PBE+D3(BJ) gives wurtzite InN (P63mc) a cell volume of 64.69 Å³ and a number of formula units Z of 2.
SCAN gives Al1 Nb1 O4 (#65) a conventional cell volume (12 atoms) of 123.0 Å³.
EAM (force field) predicts that TaWAl2 (Pm) (remark: doubtful: it relaxed to a cell whose proportions differ from the given one's by over 8%) has a volume of the conventional unit cell of 71.10 Å³, a number of formula units Z of 1 and a volume per atom of 17.78 Å³.
r²SCAN+rVV10 gives Co2 La6 Rh1 (#162) a unit-cell volume (Z = 1) of 284.4 Å³.
SevenNet-l3i5+D3(BJ) (machine-learned potential) gives SrZrSi2O7 (Cmcm) a unit cell volume (Z = 4) of 581.3 Å³ and a volume per atom of 13.21 Å³.
DFT-r2SCAN predicts that Fe3Co3Pt (I4mm) has a cell volume of 168.6 Å³, a number of atoms in the cell of 14 and a volume per atom of 12.04 Å³.
DFT-PBEsol predicts that Mg1 Sc4 Se8 Zn1 (#216) has a volume of the conventional unit cell of 1333 Å³ and a number of formula units Z of 4.
r²SCAN+D3(BJ) predicts that Br1 O1 Tl1 (#59) has a volume of the unit cell (6 atoms) of 138.4 Å³.
revPBE predicts that K4Ge(P2S6)2 (C2/c) (remark: it relaxed far from the starting structure) has a volume of the unit cell (Z = 4) of 2895 Å³.
N12 predicts that Hf1 N4 Ti1 Zn2 (#10) has a volume of the unit cell of 81.64 Å³ and a number of formula units Z of 1.
WC gives wurtzite CdTe (P63mc) a unit cell volume (Z = 2) of 137.8 Å³.
PET-MAD-S 1.6+D3(BJ) (machine-learned potential) predicts that Cl1 Cu1 (#141) has a cell volume (Z = 8) of 316.9 Å³.
DFT-PBEsol gives Au4 Y1 (#12) (remark: doubtful: it relaxed to a cell whose proportions differ from the given one's by over 8%) a unit-cell volume (10 atoms) of 185.2 Å³ and a volume per atom of 18.52 Å³.
rev-vdW-DF2 predicts that Cd1 Pb1 S2 (#8) has a unit cell volume (8 atoms) of 190.8 Å³ and a volume per atom of 23.84 Å³.
PET-MAD-S 1.6 (machine-learned potential) gives Cd2 S3 Se1 Sn2 (#139) a volume of the unit cell (16 atoms) of 369.0 Å³.
DFT-PBEsol gives Cu4Al3 (Immm) a unit cell volume of 178.7 Å³ and a number of formula units Z of 2.
DFT-r2SCAN predicts that Al1 Cu1 F6 (#143) has a cell volume of 259.5 Å³ and a number of formula units Z of 3.
SevenNet-0 (machine-learned potential) predicts that Cu3Rh (Immm) has a volume of the unit cell (8 atoms) of 100.8 Å³.
vdW-DF-cx gives B1 F5 Li1 Na1 (#15) a unit cell volume (32 atoms) of 377.8 Å³ and a volume per atom of 11.81 Å³.
rVV10 gives Cu2 P1 S8 Sb1 (#5) a cell volume of 594.4 Å³, a number of atoms in the cell of 24 and a volume per atom of 24.77 Å³.
DFT-r2SCAN gives C2 Hf1 Zr1 (#164) a cell volume of 204.0 Å³ and a number of formula units Z of 4.
BEEF-vdW gives C1 Hf1 Sb1 Ta1 (#186) a unit cell volume (Z = 2) of 133.6 Å³.
DFT-PBEsol predicts that CsRbSn2Cl6 (P4/mmm) has a cell volume of 332.7 Å³ and a number of formula units Z of 1.
DFT (LDA) gives Zr2Si (I4/mcm) a volume of the conventional unit cell (12 atoms) of 222.1 Å³ and a volume per atom of 18.51 Å³.
DFT-PBEsol predicts that Ce1 O4 V1 (#88) has a volume of the unit cell of 298.4 Å³, a number of atoms in the cell of 24 and a volume per atom of 12.43 Å³.
revTPSS gives Cr3 Ga1 W2 (#194) a conventional cell volume (12 atoms) of 156.0 Å³.
DFT (LDA) predicts that Al7 Cu24 Pb1 (#44) has a volume of the conventional unit cell of 759.7 Å³, a number of atoms in the cell of 64 and a volume per atom of 11.87 Å³.
DFT-PBEsol gives Fe1 Ge2 Y1 (#166) (remark: not the ground state) a unit cell volume (hexagonal axes) of 204.5 Å³ and a number of atoms in the cell of 12.
DFT-HSE06 predicts that As1 Be2 P3 Si2 (#5) has a unit cell volume of 273.0 Å³, a number of formula units Z of 2 and a volume per atom of 17.06 Å³.
DFT-r2SCAN gives Ge3 S8 V1 (#71) (remark: not the ground state; doubtful) a volume of the conventional unit cell (24 atoms) of 464.0 Å³.
GFN1-xTB (tight binding) gives As1 In4 P3 (#38) a unit cell volume of 430.7 Å³ and a number of formula units Z of 2.
DFT-PBE gives O6 Pb1 Sn1 Sr1 Ti1 (#216) a volume of the conventional unit cell of 526.5 Å³, a number of formula units Z of 4 and a volume per atom of 13.16 Å³.